DFT results

Task: estimate the PBEsol result for SnSi6Ge7 (R3).
Answer: cell volume (hexagonal axes, 42 atoms) 935.8 Å³